{"formula": "CaAg2AlF8", "sg": "P2/m", "xc": "r2SCAN meta-GGA", "electron effective mass along b [m₀]": 14, "electron effective mass m_e* at 11° to [101] [m₀]": 39}
{"formula": "ScHf2Rh5", "sg": "Pbam", "xc": "r2SCAN meta-GGA", "absolute value of eQV_zz/h at the hafnium nucleus [MHz]": 198, "highest Hf NQR frequency [MHz]": 40.8}
{"formula": "wurtzite GaN", "sg": "P63mc", "case": "Ge on Ga's site next to Si on Ga's site", "xc": "HSE06 hybrid DFT", "binding energy E_b (> 0 is attractive) for Fermi energy at the valence band edge [eV]": -0.53, "binding energy E_b (> 0 is attractive) for Fermi energy at mid-gap [eV]": -0.53, "binding energy E_b (> 0 is attractive) for Fermi energy at the conduction band edge [eV]": -0.53, "binding energy E_b (> 0 is attractive) for neutral pair from neutral constituents [eV]": -0.53}
{"formula": "SrY3Al8", "sg": "R3m", "xc": "r2SCAN meta-GGA", "wavelength at the reflectance minimum [nm]": 400, "reflectance at the dip [%]": 50}
{"formula": "MgTa3N4", "sg": "Pmma", "xc": "r2SCAN meta-GGA", "ρ [g/cm^3]": 12.52, "crystal binding energy relative to isolated atoms [eV per atom]": 6.89, "DOS at the Fermi level [per eV per atom]": 0.171}
{"formula": "FeSbSe", "sg": "P21/c", "case": "mobile electrons", "xc": "r²SCAN + SOC", "remark": "The undoped crystal's own electrons and holes change the coefficient by 10 μV/K or more up to 10¹⁹ per cm³ at 600 K and up to 10²⁰ at 900 K, and the second set's often at heavier doping and lower temperature too. Those values hang on the gap, and on giving electrons and holes the same relaxation time. r2SCAN usually makes a gap too narrow", "Seebeck coefficient S at T = 300 K and doping concentration 1e+18 cm⁻³ [μV K⁻¹]": -734, "Seebeck coefficient S at T = 300 K and doping concentration 1e+19 cm⁻³ [μV K⁻¹]": -535, "Seebeck coefficient S at T = 300 K and doping concentration 1e+20 cm⁻³ [μV K⁻¹]": -338, "Seebeck coefficient S at T = 300 K and doping concentration 1e+21 cm⁻³ [μV K⁻¹]": -149}
{"formula": "Cu2ZnSiS4", "sg": "Pmn21", "case": "(120) surface", "xc": "r2SCAN meta-GGA", "surface energy per unit area [J m-2]": 0.3}
{"formula": "BaSr2As2", "sg": "P-3m1", "case": "As_i, Δμ at the growth limit of lowest defect ΔH_f", "xc": "r²SCAN+rVV10 with HSE06 band edges", "defect formation energy of the -3 charge state for E_F at the valence band edge [eV]": 6.42}
{"formula": "melt-quenched amorphous In13Sb55Se32 (at.%)", "xc": "r²SCAN+rVV10", "remark": "a learned potential made the glass; this method failed its lab check; its conductivities tend to be low", "Allen-Feldman thermal conductivity at 600 K [W m-1 K-1]": 0.182}
{"formula": "Cs2SeI4", "sg": "I4/mmm", "xc": "r²SCAN+rVV10", "theoretical smallest direct gap including spin–orbit coupling (SOC) [eV]": 1.71}
{"formula": "YHf3Fe8", "sg": "R3m", "xc": "r2SCAN meta-GGA", "D(E_F) [per eV per atom]": 0.52}
{"formula": "Zr3Ge", "sg": "P42/n", "xc": "r²SCAN+rVV10", "formation enthalpy [eV per atom]": -0.6}
{"formula": "LaCu2GaSn", "sg": "P4/nmm", "xc": "r2SCAN meta-GGA", "n(La 5d) per atom summed over filled states": 2.3, "occupied La 5d band centre relative to E_F [eV]": -2.24, "n(La 4f) per atom summed over filled states": 0.2, "occupied La 4f band centre relative to E_F [eV]": -1.67, "n(Cu 3d) per atom summed over filled states": 9.7, "occupied Cu 3d band centre relative to E_F [eV]": -3.25}
{"formula": "Sc2Cr2Ge2C", "sg": "C2/m", "xc": "r2SCAN meta-GGA", "product of resistivity and electron mean free path along the least favourable axis [×10⁻¹⁶ Ω m²]": 61.6}
{"formula": "BiMoN3", "sg": "Ama2", "case": "+2% [100] uniaxial strain", "xc": "SCAN", "electron effective mass m* [m₀]": 0.37}
{"formula": "ordered Cd0.25Zn0.75Se", "sg": "P-4m2", "case": "Li_Cd, Δμ at the growth limit of lowest defect ΔH_f", "xc": "r²SCAN+rVV10 with HSE06 band edges", "energy of defect formation with the Fermi level at the gap centre [eV]": -0.06}
{"formula": "PdTe(0001)/Ru(0001) junction", "xc": "r²SCAN+rVV10", "W_sep [J m-2]": 2.52, "closest atomic contact across the interface [Å]": 2.57, "Φ(PdTe) − Φ(Ru) [eV]": -0.251}
{"formula": "AgPdSnS4", "sg": "Imma", "xc": "r2SCAN meta-GGA", "ρ [g/cm^3]": 5.26}
{"formula": "N", "sg": "P21", "case": "at 3 GPa", "xc": "rev-vdW-DF2", "remark": "doubtful: the cell isn't fully relaxed", "mean atomic volume [Å^3/atom]": 15}
{"formula": "Ca3MgO4", "sg": "P4/mmm", "xc": "r2SCAN meta-GGA", "band gap E_g neglecting spin-orbit coupling (r2SCAN) [eV]": 4.39}
{"formula": "Ca3Pd3Hg (0 2 1) surface", "sg": "Cmcm", "xc": "r2SCAN meta-GGA", "E_ad of H using r²SCAN [eV]": -0.53, "E_ad of O using r²SCAN [eV]": -1.11, "E_ads(H) − E_ads(O) (r2SCAN) [eV]": 0.58}
{"formula": "Sr2P2O5", "sg": "Immm", "xc": "MACE-MPA-0 (machine-learned potential)", "remark": "doubtful: it relaxed to a cell whose proportions differ from the given one's by over 8%", "mean atomic volume [Å^3/atom]": 20}
{"formula": "ZrCo3", "sg": "R-3m", "xc": "r2SCAN meta-GGA", "maximum local moment m_max [Bohr magnetons]": 1.67, "magnetisation μ_0M [T]": 0.80, "Fermi-level spin polarization magnitude [%]": 46, "energy gain of the FM state over the most stable alternative spin configuration [meV per magnetic atom]": 31}
{"formula": "SnMoF5", "sg": "C2/c", "xc": "r²SCAN+U", "nearest-neighbour bond length d(Mo–F) [Å]": 2.06, "nearest-neighbour bond length d(Sn–F) [Å]": 2.15}
{"formula": "TmNiC2 (0 1 1) surface", "sg": "Amm2", "case": "top layer a half layer of Tm, then Ni", "xc": "r2SCAN meta-GGA", "vacuum work function [eV]": 2.5}
{"formula": "rhenium dioxide trifluoride", "sg": "P21/c", "case": "positive charge carriers (holes)", "xc": "HSE06 + SOC", "remark": "The holes are so heavy that they may hop rather than move in bands, which the calculation assumes", "Seebeck coefficient S at T = 300 K and doping concentration 1e+18 cm⁻³ [μV K⁻¹]": 811, "Seebeck coefficient S at T = 300 K and doping concentration 1e+19 cm⁻³ [μV K⁻¹]": 612, "Seebeck coefficient S at T = 300 K and doping concentration 1e+20 cm⁻³ [μV K⁻¹]": 414, "Seebeck coefficient S at T = 300 K and doping concentration 1e+21 cm⁻³ [μV K⁻¹]": 218}
{"formula": "Ta8Mn", "sg": "I4/mmm", "xc": "r2SCAN meta-GGA", "n(Ta 5d) per atom summed over filled states": 4.1, "occupied Ta 5d band centre relative to E_F [eV]": -1.82, "n(Mn 3d) per atom summed over filled states": 5.7, "occupied Mn 3d band centre relative to E_F [eV]": -2.23}
{"formula": "La4Ti5TcO18", "sg": "P-3", "xc": "HSE06 hybrid DFT", "formation enthalpy [eV per atom]": -3.2}
{"formula": "InGaAs2(112) [zincblende (110)]/MgAl2O4(100) interface, fit 4", "xc": "r²SCAN+rVV10 with HSE06 band edges", "valence band discontinuity ΔE_v (positive if higher in InGaAs2) [eV]": 2.63, "conduction band discontinuity ΔE_c (positive if higher in InGaAs2) [eV]": -4.08}
{"formula": "Rb2TeSe2", "sg": "Cmc21", "xc": "HSE06 + SOC", "σ/τ (undoped, 900 K) [×10¹⁸ per Ω m s]": 0.0020}
{"formula": "Cs3VF6", "sg": "R-3m", "xc": "r²SCAN+U", "magnetisation μ_0M [T]": 0.11}
{"formula": "AgIn3As2Te2", "sg": "P-4m2", "xc": "r²SCAN+rVV10", "formation enthalpy [eV per atom]": -0.3}